Calculated properties

A 2D form of Sb2SeTe2 in R3m, No. 160 (3 layers) was studied in PBE+D3(BJ), where its cleavage energy equals 0.59 J/m². Within MACE-MPA-0+D3(BJ) (machine-learned potential), a 2D form of GeSSe in P3m1, No. 156 (2 layers) is found to have a cleavage energy of 0.49 J/m². A 2D form of Ga2TeSe in R3m, No. 160 (1 layer) was studied in revPBE+D3(BJ), where its cleavage energy equals 0.50 J/m². Within PBE+D3(BJ), a 2D form of MoWS4 in C2/m, No. 12 (1 layer) is found to have a cleavage energy of 0.54 J/m². A 2D form of rhombohedral antimony selenide (3 layers) was studied in r2SCAN+D4, where its cleavage energy equals 0.26 J/m². A 2D form of gallium telluride in R3m, No. 160 (2 layers) was studied in optB88-vdW, where its cleavage energy equals 0.30 J/m². Within PBE+D3(BJ), a 2D form of rhombohedral molybdenum disulfide (5 layers) is found to have a cleavage energy of 0.56 J/m². A 2D form of Bi3SbTe6 in Cm, No. 8 (1 layer) was studied in MACE-MPA-0+D3(BJ) (machine-learned potential), where its cleavage energy equals 0.49 J/m². A sheet of gamma-InSe in R3m (3 layers) was studied in LDA, where its cleavage energy equals 0.17 J/m². A 2D form of 3R-Nb2CS2 (3 layers) was studied in PBE+D3(BJ), where its cleavage energy equals 0.63 J/m². A 2D form of tantalum disulfide in R-3m, No. 166 (5 layers) was studied in WC (remark: doubtful: it includes the strain energy of another functional's geometry), where its cleavage energy equals 0.12 J/m². A sheet of Mo2S3Se in Pm (2 layers) was studied in SevenNet-l3i5+D3(BJ) (machine-learned potential), where its cleavage energy equals 0.54 J/m².